Simulation summary

At the r²SCAN+rVV10 level, orthorhombic CsCaGaTe₃ (Cmcm) shows a magnitude of CQ(Ca) of 1.05 MHz, a highest ν_NQR(Ca) of 0.221 MHz, an electric field gradient Vzz at Ga of -6.90 ×10²¹ V/m², a ηQ(Ga) of 0.50, a magnitude of CQ(Ga) of 28.5 MHz and a highest ν_NQR(Ga) of 14.9 MHz.
According to r²SCAN+rVV10, orthorhombic Ni(IO₃)₂·2H₂O (Pbca) has a magnitude of CQ(I) of 877 MHz and a highest ν_NQR(I) of 263 MHz.
At the r2SCAN meta-GGA level, tetragonal ScPt₄ZnGa₂ (P4/mmm) shows a magnitude of CQ(Zn) of 4.65 MHz and a highest ν_NQR(Zn) of 1.40 MHz.
At the r²SCAN+rVV10 level, NbAsSe5 (P21/m) shows a magnitude of CQ(As) of 20.5 MHz and a highest ν_NQR(As) of 11.6 MHz.
At the r2SCAN meta-GGA level, Hf2Ag3In2 (C2/m) shows a magnitude of CQ(In) of 103 MHz and a highest ν_NQR(In) of 16.9 MHz.
At the r2SCAN meta-GGA level, hexagonal MgZn₆Ga₆ (P6/mmm) shows a magnitude of CQ(Zn) of 6.17 MHz and a highest ν_NQR(Zn) of 1.69 MHz.
At the r2SCAN meta-GGA level, orthorhombic KSbClF₃ (Pbca) shows a magnitude of CQ(Sb) of 459 MHz, a highest ν_NQR(Sb) of 138 MHz, an electric field gradient Vzz at Cl of -1.08 ×10²¹ V/m², a ηQ(Cl) of 0.47, a magnitude of CQ(Cl) of 2.13 MHz and a highest ν_NQR(Cl) of 1.10 MHz.
At the r2SCAN meta-GGA level, orthorhombic GdPd₂Ga (Pnma) shows a magnitude of CQ(Pd) of 103 MHz, a highest ν_NQR(Pd) of 28.2 MHz, an electric field gradient Vzz at Ga of 4.88 ×10²¹ V/m², a ηQ(Ga) of 0.10, a magnitude of CQ(Ga) of 20.2 MHz and a highest ν_NQR(Ga) of 10.1 MHz.
At the r2SCAN meta-GGA level, tetragonal ScZrCu₂ (P4/mmm) shows a magnitude of CQ(Zr) of 10.3 MHz, a highest ν_NQR(Zr) of 3.10 MHz, an electric field gradient Vzz at Cu of 0.58 ×10²¹ V/m², a ηQ(Cu) of 0.00, a magnitude of CQ(Cu) of 3.08 MHz and a highest ν_NQR(Cu) of 1.54 MHz.
At the r2SCAN meta-GGA level, HfZrNiP (P21/m) shows a magnitude of CQ(Zr) of 13.6 MHz, a highest ν_NQR(Zr) of 3.89 MHz, an electric field gradient Vzz at Ni of -2.42 ×10²¹ V/m², a ηQ(Ni) of 0.56, a magnitude of CQ(Ni) of 9.50 MHz and a highest ν_NQR(Ni) of 4.99 MHz.
At the r²SCAN+rVV10 level, Rb2ZrIBr5 (I4mm) shows a magnitude of CQ(Zr) of 10.6 MHz, a highest ν_NQR(Zr) of 3.19 MHz, an electric field gradient Vzz at I of 18.8 ×10²¹ V/m², a ηQ(I) of 0.00, a magnitude of CQ(I) of 312 MHz and a highest ν_NQR(I) of 93.6 MHz.
According to r²SCAN+U+rVV10, triclinic MgCoCl₄·8H₂O (P1̄) has a magnitude of CQ(Co) of 88.8 MHz and a highest ν_NQR(Co) of 17.6 MHz.
According to r2SCAN meta-GGA, tetragonal BaSr₂CaZn (P4/mmm) has a magnitude of CQ(Ca) of 3.28 MHz and a highest ν_NQR(Ca) of 0.703 MHz.
According to r²SCAN+rVV10, trigonal KLaCdBr₆ (P3̄1c) has a magnitude of CQ(Br) of 83.9 MHz and a highest ν_NQR(Br) of 48.0 MHz.
According to r2SCAN meta-GGA, tetragonal La₂Pt₄GaSi₃ (P4̄m2) has a magnitude of CQ(Ga) of 19.3 MHz and a highest ν_NQR(Ga) of 9.66 MHz.
At the r2SCAN meta-GGA level, rhombohedral LaMgIn₄O₈ (R3m) shows a magnitude of CQ(Mg) of 3.12 MHz and a highest ν_NQR(Mg) of 0.936 MHz.